| crystal | space group | system | theory | remark | highest zone-center phonon [cm⁻¹] |
|---|---|---|---|---|---|
| hexagonal YSi$_2$ | - | +0.8% [0001] uniaxial strain | DFT (PBEsol) | without LO-TO splitting | 419 |
| Cu3AsS2Se2 | C2 | - | r2SCAN meta-GGA | without LO-TO splitting | 301 |